[r2SCAN+rVV10] HfO2 [P42/nmc]: net magnetisation = 0.00 μB per formula unit
[PBE] Gd2CSe [P63/mmc, No. 194]: net magnetisation = 14.0 μB per formula unit
[r2SCAN+rVV10] rhombohedral BiAlO3 [R3c]: net magnetisation = 0.00 μB per formula unit
[r2SCAN+rVV10] CsCuIBr6 [P1, No. 1]: net magnetisation = 0.00 μB per formula unit
[r2SCAN+rVV10] Si2H2Te [Cmcm, No. 63]: net magnetisation = 0.00 μB per formula unit
[r2SCAN] BaAgAs [P63/mmc, No. 194]: net magnetisation = 0.00 μB per formula unit
[HSE06] Bi4HfSi5O18 [Pm, No. 6]: net magnetisation = 0.00 μB per formula unit
[vdW-DF2] NiCo3 [P4/mmm, No. 123]: net magnetisation = 5.64 μB per formula unit
[r2SCAN] LaNpN2Te [Cmcm]: net magnetisation = 2.0 μB per formula unit
[r2SCAN] Y3Ga4Se [R-3m]: net magnetisation = 0.00 μB per formula unit
[r2SCAN] CaLaYO4 [Cmc21]: net magnetisation = 0.00 μB per formula unit
[r2SCAN] CaCo2B2 [I4/mmm, No. 139]: net magnetisation = 0.00 μB per formula unit
[r2SCAN] Sr2TcO4 [I4/mmm, No. 139]: net magnetisation = 0.00 μB per formula unit
[r2SCAN] barium metasilicate [P21/c, No. 14]: net magnetisation = 0.00 μB per formula unit
[r2SCANh] Sr3CaTa2O9 [P-3m1, No. 164]: net magnetisation = 0.00 μB per formula unit
[r2SCAN+U] Ce2Br3Cl2 [C2/m, No. 12]: net magnetisation = 0.00 μB per formula unit
[r2SCAN] TbCdSn [P63/mmc, No. 194] (remark: 4f moments left out): net magnetisation = 0.00 μB per formula unit
[PBE] BiTe2 [P4/nmm, No. 129]: net magnetisation = 0.00 μB per formula unit
[HSE06] HgNbO3 [C2/m, No. 12]: net magnetisation = 0.00 μB per formula unit
[rev-vdW-DF2] TiSe5 [Cmcm, No. 63]: net magnetisation = 0.00 μB per formula unit
[r2SCAN] Bi2ZnPdO6 [P21/c]: net magnetisation = 0.00 μB per formula unit
[r2SCAN+rVV10] BiBeCl5 [P-1, No. 2]: net magnetisation = 0.00 μB per formula unit
[r2SCAN0] BeF2 [P42/m]: net magnetisation = 0.00 μB per formula unit
[PBEsol] FeNi [R-3m, No. 166]: net magnetisation = 3.14 μB per formula unit